First-principles data

CaCdGa3 (I-4m2) by OFR2 -> density of states within about 0.2 eV of the Fermi level 0.209 states/eV per atom
NpCaNaBr6 (P-31c, trigonal) by r2SCAN+rVV10 -> sizes of spin moments (with spin-orbit coupling, Np) 3.63 μB, net spin moment (with spin-orbit coupling) 3.88 μB per formula unit